{"compound": "As1 Pt5 Zn1", "space_group": "#123", "method": "r2SCAN meta-GGA", "v_F,rms [×10⁶ m/s]": 0.50, "electron–phonon coupling-weighted log-average phonon energy ħω_log [meV]": 8.5, "λ-weighted rms phonon frequency √⟨ω²⟩ [meV]": 12, "electron-phonon coupling constant λ times mean square phonon energy [meV²]": 55, "phonon energy at which the cumulative electron-phonon coupling λ(ω) reaches half its total [meV]": 9.4, "highest phonon energy ħω_max [meV]": 31}